{"formula": "Y2MgRhO6", "sg": "P21/c", "xc": "r2SCAN shifted to the HSE06 gap", "RI (long-wavelength limit)": 2.57, "electronic part of the relative permittivity (ε_el)": 6.61, "n(589 nm)": 1.35, "birefringence in the long-wavelength limit": 0.360, "birefringence (λ = 589 nm)": 2.286, "direct absorption onset at α = 1 μm⁻¹ [eV]": 1.66}
{"formula": "Ta5MoPt10", "sg": "Immm", "xc": "GGA-PBEsol", "formation energy per atom [eV/atom]": -0.61}
{"formula": "Hf0.5Zr0.5SiO4", "sg": "I41/amd", "case": "random solid solution", "xc": "HSE", "computed E_gap with SO coupling [eV]": 6.64, "computed smallest direct band-gap energy E_g,dir [eV]": 6.94, "computed bandgap bowing coefficient b [eV]": 0.96}
{"formula": "K2CoWO2(PO4)2", "sg": "P41212", "xc": "r2SCAN+U", "energy above the convex hull [meV per atom]": 0.0, "D_calc [g/cc]": 3.94}
{"formula": "Hf2Zr2C3", "sg": "C2/m", "xc": "r²SCAN", "intraband plasma frequency Ω_p [eV]": 3.7, "rms Fermi velocity √⟨v_F²⟩ [×10⁶ m/s]": 0.49, "logarithmic moment ω_ln of the Eliashberg function [meV]": 33, "Allen–Dynes root-mean-square phonon frequency ω_2 [meV]": 46, "λ⟨(ħω)²⟩ [meV²]": 690, "phonon energy at which the cumulative electron-phonon coupling λ(ω) reaches half its total [meV]": 28}
{"formula": "La2Ni4IrSn3", "sg": "P-4m2", "xc": "r²SCAN", "electric field gradient V_zz at La [×10²¹ V/m²]": -0.91, "absolute value of eQV_zz/h at the lanthanum nucleus [MHz]": 4.51, "highest zero-field quadrupole resonance frequency of the La nuclei [MHz]": 0.965}
{"formula": "MnNi4Ge6", "sg": "I-42m", "xc": "HSE", "magnetic moment per atom [μB/atom]": 0.42}
{"formula": "V2FeNi", "sg": "P4/mmm", "xc": "r²SCAN", "electron occupation of the 3d subshell per vanadium atom": 3.9, "barycentre of the filled part of the V 3d band referenced to the Fermi energy [eV]": -2.25, "electron occupation of the 3d subshell per iron atom": 6.8, "barycentre of the filled part of the Fe 3d band referenced to the Fermi energy [eV]": -2.89, "electron occupation of the 3d subshell per nickel atom": 8.8, "barycentre of the filled part of the Ni 3d band referenced to the Fermi energy [eV]": -2.67}
{"formula": "BiPtAlO6", "sg": "P-31c", "case": "300 K", "xc": "r²SCAN", "median mean free path of heat carriers [nm]": 99, "median heat-carrier speed [km/s]": 3.2, "median phonon lifetime (heat-carrying modes) [ps]": 27}
{"formula": "SrFeRhO6", "sg": "P312", "xc": "r2SCAN+U and HSE06", "position of the strongest infrared absorption band [1/cm]": 490, "intensity of the strongest infrared line [km/mol]": 5976, "total infrared absorption intensity [km/mol]": 9602, "maximum polar LO phonon wavenumber [1/cm]": 668}
{"formula": "CoTe (cobalt(II) telluride)", "sg": "P4/nmm", "xc": "r2SCAN+rVV10", "D_calc [g/cc]": 7.00, "decomposition energy (negative if stable) [meV per atom]": 149, "atomization energy per atom [eV/atom]": 3.71, "D(E_F) [per eV per atom]": 0.69, "expt.": "CoTe (B8, P63/mmc): density 8.77 g/cm³"}
{"formula": "NaBr11", "sg": "P-1", "xc": "r2SCAN+rVV10", "effective hole mass 24° away from the [01−1] direction [m_e]": 1.1, "hole effective mass m_h* at 17° from the (100) normal [m_e]": 3.0, "effective hole mass 10° away from the [011] direction [m_e]": 10}
{"formula": "In2Al6Sb5As3", "sg": "P3m1", "case": "-1.5% biaxial strain in (0001), no Poisson relaxation", "xc": "HSE", "computed band-gap energy [eV]": 0.41}
{"formula": "C8H9FN6O", "sg": "P-1", "xc": "r2SCAN+rVV10", "H–N nearest-neighbor distance [angstrom]": 1.02, "C–H nearest-neighbor distance [angstrom]": 1.08, "C–O nearest-neighbor distance [angstrom]": 1.25, "C–N nearest-neighbor distance [angstrom]": 1.33, "C–F nearest-neighbor distance [angstrom]": 1.35}
{"formula": "Ge4TeSe3", "sg": "Pmn21", "case": "Se-site vacancy, 2a site at (0, 0.76, 0.03)", "xc": "r2SCAN+rVV10 with HSE06 band edges", "remark": "further charges may be stable; By its imaginary polar vibration the perfect crystal would distort at 0 K, and these numbers are for the undistorted form", "emission linewidth at room temperature for electron capture by the +2 charge state [eV]": 0.23}
{"formula": "Ti5TaN6", "sg": "C2/m", "xc": "r²SCAN", "magnetic moment per atom [μB/atom]": 0.00}
{"formula": "B1 magnesium selenide", "case": "P dopant on a Mg site, 1 of 16 replaced", "xc": "TPSS", "net magnetic moment of the simulation cell (spin only) [Bohr magnetons]": 0.997, "maximum local spin moment [Bohr magnetons]": 0.330}
{"formula": "MgPd6In", "sg": "I4mm", "xc": "r²SCAN", "volume-normalised absorption cross-section of a small spherical particle in water over 400–700 nm [μm²/μm³]": 18, "volume-normalised absorption cross-section of a small spherical particle in water over 700–1350 nm [μm²/μm³]": 4.2}
{"formula": "CsKSnF4", "sg": "I4mm", "xc": "r2SCAN+rVV10", "electric field gradient V_zz at Cs [×10²¹ V/m²]": 9.17, "asymmetry parameter η of the Cs EFG tensor": 0.00, "absolute value of eQV_zz/h at the cesium nucleus [MHz]": 0.761, "highest zero-field quadrupole resonance frequency of the Cs nuclei [MHz]": 0.163, "electric field gradient V_zz at K [×10²¹ V/m²]": -2.69, "asymmetry parameter η of the K EFG tensor": 0.00}
{"formula": "WMoS4", "sg": "Pm", "case": "neutral S-site vacancy", "xc": "HSE06+D3", "net magnetic moment of the vacancy supercell relative to the pristine supercell [Bohr magnetons]": 0.00}
{"formula": "C13H8BrNOS", "sg": "P21", "xc": "r2SCAN+rVV10", "energy above the convex hull [meV per atom]": 317, "atomization energy per atom [eV/atom]": 5.23, "D_calc [g/cc]": 1.84}
{"formula": "CdSnO2", "sg": "Pmm2", "case": "at 8 GPa", "xc": "HSE06+D3", "computed lowest direct bandgap [eV]": 1.401}
{"formula": "CaMg2CuAu4", "sg": "R-3m", "xc": "r²SCAN", "elastic stiffness C11 [GPa]": 131, "elastic stiffness C12 [GPa]": 65.1, "elastic stiffness C13 [GPa]": 51.2, "elastic stiffness C33 [GPa]": 62.2, "elastic stiffness C44 [GPa]": 20.1, "elastic stiffness C14 [GPa]": -15.7}
{"formula": "Ca3NbO6", "sg": "P21", "xc": "HSE", "computed smallest direct band-gap energy E_g,dir [eV]": 2.26}
{"formula": "C12H7ClFN3", "sg": "P-1", "xc": "r2SCAN+rVV10", "D_calc [g/cc]": 1.65}
{"formula": "Mn2CrTaO6", "sg": "R3", "xc": "r2SCAN+U and HSE06", "maximum polar LO phonon wavenumber [1/cm]": 800}
{"formula": "RbKIrF6", "sg": "P312", "xc": "HSE", "computed smallest direct band-gap energy E_g,dir [eV]": 2.26}
{"formula": "KFeAs2O7", "sg": "P-1", "xc": "r2SCAN+U", "As–O nearest-neighbor distance [angstrom]": 1.66, "Fe–O nearest-neighbor distance [angstrom]": 1.95, "K–O nearest-neighbor distance [angstrom]": 2.72}
{"formula": "CaCu2Ge2", "sg": "I4/mmm", "xc": "r2SCAN with spin–orbit coupling", "remark": "The undoped crystal's own electrons and holes change the coefficient by 10 μV/K or more up to 10²¹ per cm³ at 300 K, up to 10²¹ at 600 K and up to 10²¹ at 900 K, and the second set's often at heavier doping and lower temperature too. Those values hang on the overlap, and on giving electrons and holes the same relaxation time. r2SCAN can close a real gap", "intrinsic electron or hole concentration at room temperature [cm⁻³]": 8.2e+21, "intrinsic electron or hole concentration at 600 K [cm⁻³]": 8.3e+21, "intrinsic electron or hole concentration at 900 K [cm⁻³]": 8.3e+21}
{"formula": "VWMo2", "sg": "Fm-3m", "xc": "r²SCAN", "shear modulus μ [GPa]": 116, "elastic modulus (E) [GPa]": 303, "ν": 0.31, "D_calc [g/cc]": 11.7, "modulus of hydrostatic compression [GPa]": 268, "universal elastic anisotropy (A_U)": 0.32}
{"formula": "Rb2YBiSe4", "sg": "P2/m", "case": "600 K", "xc": "r2SCAN+rVV10", "lattice thermal conductivity κ_L [W m⁻¹ K⁻¹]": 1.0, "isotopically pure lattice thermal conductivity [W m⁻¹ K⁻¹]": 1.0, "lattice thermal conductivity at a grain size of 100 nm [W m⁻¹ K⁻¹]": 0.87, "lattice thermal diffusivity (D_lat) [mm²/s]": 0.77, "C_V [MJ/(m³ K)]": 1.33, "anharmonic linewidth/frequency (heat-capacity-weighted, %)": 5.3}
{"formula": "CuAgAl2S2Te2", "sg": "P1", "case": "P1 order with 58% unlike pairs", "xc": "r²SCAN", "D_calc [g/cc]": 4.697, "average nearest-neighbor distance [angstrom]": 2.397, "a-axis length [angstrom]": 6.976, "cell parameter along the b axis [angstrom]": 7.021, "lattice parameter c [angstrom]": 8.229}